Computed values

Formula & Symmetry & Functional & Result \\
\hline
TiMoSi4 & F222 & DFT (PBEsol) & unit cell volume 325.3 Å³; number of formula units Z 4; volume per atom 13.55 Å³ \\
Pt2InTe3 & P-3m1 & DFT (r2SCAN) & unit cell volume (Z = 2) 307.3 Å³ \\
GaN$_2$Sc & P3m1 & DFT (PBEsol) & unit cell volume 51.15 Å³; number of atoms in the cell 4 \\
TaPt2 & I4/mmm & DFT (LDA) & cell volume V 94.36 Å³; number of atoms in the cell 6 \\